DFT results

With BEEF-vdW, we obtain for ordered CaMg5Al0.5Ga1.5 [C2] (remark: doubtful: it includes the strain energy of another functional's geometry) a ΔE_mix vs. Immm CaMg5Ga2 and Immm CaMg5Al2 of 3.692 meV/atom.